Calculated properties

Calculations on the β-Al0.75In0.5Ga0.75O3/β-Al0.75Ga1.25O3 heterojunction, (001) orientation, at the in-plane lattice constant of β-Ga2O3 with a dielectric-dependent hybrid + SOC (remark: this method failed a lab check: barrier for holes) yield a hole barrier from β-Al0.75In0.5Ga0.75O3 into β-Al0.75Ga1.25O3 of 0.171 eV.

Calculations on Ta2La2SrN6(001) (No. 139) (terminated by half a layer of Sr over 2 N, from the bulk band edges) with r2SCAN (remark: The ionisation energy lies outside the usual range, so it may be wrong) yield an E_vac − E_CBM of 0.9 eV.